| Compound | Symmetry | Functional | Result |
|---|---|---|---|
| Mo2GeSi3 | #5 | MACE-MPA-0 (machine-learned potential) | unit cell volume (12 atoms) 167.3 Å³; volume per atom 13.94 Å³ |
| In4Sn2Bi | I4/mmm | r2SCAN | unit cell volume 388.9 Å³; number of atoms in the cell 14 |
| La4IrIn3 | #25 | r2SCAN | unit cell volume (Z = 1) 244.8 Å³ |
| NbSiO4 | Pnma | r2SCAN | unit cell volume 554.9 Å³; number of atoms in the cell 48 |
| KRbHg7 | #156 | MACE-MPA-0 (machine-learned potential) | unit cell volume (9 atoms) 299.9 Å³; volume per atom 33.32 Å³ |
| Ca3In2N4 | #58 | r2SCAN | unit cell volume (Z = 2) 277.0 Å³ |
| KLiNb2O4 | #164 | r2SCAN+rVV10 | unit cell volume 87.52 Å³; number of atoms in the cell 8; volume per atom 10.94 Å³ |
| TiSb2 | #140 | PBE | unit cell volume 262.7 Å³; number of formula units Z 4 |
| Si2GeN4 | P21/m | PET-OMat-S+D3(BJ) (machine-learned potential) | unit cell volume 155.3 Å³; number of atoms in the cell 14 |
| GdZnTl | #194 | PBEsol | unit cell volume 135.4 Å³; number of atoms in the cell 6; volume per atom 22.56 Å³ |
| Ti2Ru3Ga | P-3m1 | PBEsol | unit cell volume 166.0 Å³; number of atoms in the cell 12 |
| TaWV2P4 | Fmm2 | r2SCAN | unit cell volume 454.5 Å³; number of formula units Z 4 |
| Sc5MnCu4 | P4/mmm | SevenNet-0 (machine-learned potential) | unit cell volume (10 atoms) 172.5 Å³ |
| In3Ga2Sb5 | #5 | PBEsol | unit cell volume 641.6 Å³; number of formula units Z 2 |
| Na3C6S | #11 | PBEsol | unit cell volume (20 atoms) 251.6 Å³ |
| CaFeGa4 | #51 | PBE | unit cell volume 214.2 Å³; number of atoms in the cell 12 |
| Zr2IrCo | #166 | r2SCAN | unit cell volume (hexagonal axes) 207.7 Å³; number of formula units Z 3 |
| Cu4Hg2SnGeS8 | #38 | PBEsol | unit cell volume 646.4 Å³; number of atoms in the cell 32; volume per atom 20.20 Å³ |
| Ca3AsF3 | P21/m | r2SCAN+D3(BJ)-ATM | unit cell volume (14 atoms) 295.5 Å³; volume per atom 21.11 Å³ |
| Sn2SiC | #156 | PET-OMat-S (machine-learned potential) | unit cell volume (Z = 1) 88.11 Å³ |
| ScCo7Ga16 | P1 | r2SCAN | unit cell volume (Z = 1) 356.4 Å³ |
| TiC | #186 | PET-OMat-S (machine-learned potential) | unit cell volume 96.29 Å³; number of formula units Z 4 |
| Cu2TlAlSe4 | #42 | PBEsol | unit cell volume (Z = 4) 741.9 Å³ |
| Na5Sn2 | #166 | r2SCAN | unit cell volume (hexagonal axes) 564.1 Å³; number of formula units Z 3 |